{"compound": "B2CSe", "space_group": "I-42d", "method": "r2SCAN meta-GGA", "cell volume V (16 atoms) [Å³]": 157.7}